DFT results

Within Meep, on r2SCAN, TaNb2Ga (Cmmm, #65) is found to have a dense-line contrast of the mask of 90.6 % and a reticle-induced offset in best focus between two pitches of 10.9 nm.